Calculated properties

1. Mg<sub>3</sub>RhGa (space group Pmmn, #59): r²SCAN plasma frequency 5.50 eV, rms Fermi velocity 6.62 ×10⁵ m/s, resistivity times mean free path 11.6 ×10⁻¹⁶ Ω m², lowest plasma frequency 5.09 eV, highest plasma frequency 6.04 eV, resistivity times mean free path along best axis 10.1 ×10⁻¹⁶ Ω m²
2. V3AlH3 (space group Pm-3n): r²SCAN reflectance (450 nm) 60 %, reflectance (550 nm) 63 %, reflectance (633 nm) 60 %, reflectance (650 nm) 59 %
3. Cu8Al3 (space group C2/m): r²SCAN energy of formation -0.20 eV per atom
4. Ca0.25La0.75Ni2Ge2 (space group I4/mmm), random alloy: r²SCAN mixing energy 2.1 meV/atom, interaction parameter 0.055 eV per shared site, density 7.30 g/cm³, volume above Vegard's law 0.3 %
5. NbPd4Zn5 (space group P4/mmm): r²SCAN energy of formation -0.48 eV per atom
6. Cmcm FeAl6(111) on I41/amd TaBO4(110): r²SCAN+rVV10 with HSE06 band edges (remark: this method failed a lab check: a barrier's change between two metals on one substrate) electron barrier 0.81 eV, hole barrier 4.48 eV
7. Bi3CeS8Tl3 (space group R-3m): r²SCAN+rVV10 volume 28.3 Å³ per atom
8. CrWF<sub>6</sub>(10-14) surface (space group R-3, #148), top layer F, then F and CrWF<sub>2</sub>: r²SCAN+U moment within spheres of topmost atoms (Cr) 3.03 μB, moment within spheres of topmost atoms (W) 0.83 μB
9. Ni<sub>2</sub>CuAuN (space group P4/mmm, #123): r²SCAN nearest neighbours (Ni–N) 1.89 Å, nearest neighbours (Cu–N) 1.97 Å, nearest neighbours (Cu–Au) 2.67 Å
10. film of cubic PdCu<sub>3</sub>(110) on rhombohedral LaAlO<sub>3</sub>(11-20): r²SCAN+rVV10 shortest distance across 1.85 Å, interface dipole 0.323 eV
11. KLiMnO<sub>2</sub> (space group C2/m, #12), at 300 K: r²SCAN+U median speed (heat carriers along the worst direction) 1.7 km/s, median lifetime (heat carriers along the worst direction) 3.9 ps
12. Ba<sub>3</sub>SiO<sub>5</sub> (space group I4/mcm, #140), O vacancy defect, site 4c at 0 0 0: HSE (remark: further charges may be stable) transition level above valence band (+2/+1) 2.54 eV, transition level below conduction band (+2/+1) 2.48 eV, transition level above valence band (+1/0) 3.91 eV, transition level below conduction band (+1/0) 1.10 eV
13. Cd<sub>3</sub>Zn<sub>12</sub>RuSe<sub>16</sub> (space group I-42m, #121): r²SCAN volume 23.8 Å³ per atom
14. InRhI<sub>6</sub> (space group C2, #5): r²SCAN+rVV10 shifted to the HSE06 gap refractive index at 589 nm (at 36° from c) 2.82, refractive index at 589 nm (at 17° from a) 2.95, refractive index at 589 nm (along b) 2.95
15. SrBi<sub>2</sub>O(BO<sub>3</sub>)<sub>2</sub> (space group P6<sub>3</sub>/m, #176): HSE theoretical least direct gap 4.07 eV, theoretical band gap with spin-orbit coupling 3.38 eV, theoretical least direct gap with spin-orbit coupling 3.40 eV
16. HgGa4As4Se (space group R3m), Li on Hg's site, in the growth that favours it most: r²SCAN+rVV10 with HSE06 band edges formation energy with Fermi level at valence band top (charge 0) 0.89 eV, formation energy with Fermi level at valence band top (charge -1) 0.92 eV
17. Sc<sub>2</sub>TeS<sub>2</sub> (space group Immm, #71): r²SCAN+SOC (remark: The undoped crystal's own electrons and holes change the coefficient by 10 μV/K or more up to 10¹⁸ per cm³ at 900 K, and the second set's often at heavier doping and lower temperature too. Those values hang on the gap, and on giving electrons and holes the same relaxation time. r2SCAN usually makes a gap too narrow. HSE06 gives these bands a gap of 1.43 eV) undoped Seebeck coefficient (600 K) 278 μV/K, undoped Seebeck coefficient (900 K) 149 μV/K
18. PdP<sub>3</sub> (space group Im-3, #204), spin-orbit: if heavy: r²SCAN with the coupling to phonons Sommerfeld coefficient γ in r2SCAN, with any correction for spin-orbit coupling 8.43 mJ/(mol K²)
19. Mg<sub>2</sub>Pt<sub>2</sub>ZnSi (space group Ibam, #72): r²SCAN states at the Fermi level 0.34 per eV per atom
20. LaTe (space group P63/mmc): r²SCAN+rVV10 theoretical band gap with spin-orbit coupling 0.00 eV [expt.: LaTe (NaCl type, Fm-3m): band gap 0 eV (a metal, no gap)]
21. melt-quenched amorphous Al<sub>0.48</sub>Si<sub>0.4</sub>Sc<sub>0.06</sub>Ti<sub>0.06</sub>O<sub>1.053</sub>N<sub>0.451</sub>: a learned potential density 2.912 g/cm³, number density 82.987 atoms/nm³, mean coordination of the cations 4.300
22. MgScNiCu (space group F-43m, #216), Cd substituting for Sc, 1 in 8: DFT-LDA density of states within about 0.4 eV of the Fermi level 0.609 states/eV per atom
23. In<sub>7</sub>RhGeO<sub>8</sub> (space group F-43m, #216): r²SCAN+SOC valence spin splitting 0.00 meV, conduction spin splitting 0.00 meV
24. Li<sub>2</sub>O (space group Fm-3m, #225), Cu at an interstitial site, in the growth that favours it most: r²SCAN with HSE06 band edges formation energy with Fermi level at valence band top (charge 0) 7.32 eV, formation energy with Fermi level at valence band top (charge -1) 13.37 eV
25. Ta<sub>2</sub>SnB (space group P6<sub>3</sub>/mmc, #194): r²SCAN interband ε2 (0.5 eV) 28, interband ε2 (0.75 eV) 26, interband ε2 (1 eV) 23, interband ε2 (1.25 eV) 32, interband ε2 (1.5 eV) 22, interband ε2 (2 eV) 12
26. Rb2PdF5 (space group P4/mmm), +2.4% biaxial strain in the (100) plane, other dimensions held: GGA-PBEsol (remark: without LO-TO splitting) top optical phonon 537 cm⁻¹
27. RuTlF6 (space group R-3m): GGA-PBEsol (remark: doubtful) hole mass (harmonic mean over directions) 2.405 m_e
28. RbCrCl<sub>3</sub> (space group C2/c, #15): r²SCAN+U+rVV10 bulk over shear modulus 2.44, longitudinal sound speed 3.15 km/s, transverse sound speed 1.62 km/s, mean sound speed 1.82 km/s, Debye temperature 183 K, minimum lattice thermal conductivity 0.41 W/(m K)
29. Ti<sub>6</sub>Zn<sub>5</sub>Al (space group Cmmm, #65): r²SCAN electrons per atom (filled shells, Ti 3d) 3.2, band centre from the Fermi level (filled shells, Ti 3d) -1.56 eV, electrons per atom (filled shells, Zn 3d) 9.9, band centre from the Fermi level (filled shells, Zn 3d) -7.49 eV, electrons per atom (filled shells, Al 3p) 2.9, band centre from the Fermi level (filled shells, Al 3p) -2.89 eV
30. BaAl2Se4 (space group I4/m): r²SCAN+rVV10 shifted to the HSE06 gap refractive index at long wavelengths 2.28, electronic permittivity 5.21, refractive index at 589 nm 2.38, birefringence at long wavelengths 0.054, birefringence at 589 nm 0.065, Abbe number 17
31. Ba4YCuW2O12 (space group P4/mmm), hole carriers: HSE06+SOC Seebeck coefficient at 300 K (doping 1e+18 per cm³) 671 μV/K, Seebeck coefficient at 300 K (doping 1e+19 per cm³) 473 μV/K, Seebeck coefficient at 300 K (doping 1e+20 per cm³) 278 μV/K, Seebeck coefficient at 300 K (doping 1e+21 per cm³) 106 μV/K
32. TiV<sub>3</sub>O<sub>8</sub> (space group Pm, #6): r²SCAN net moment 0.25 μB per atom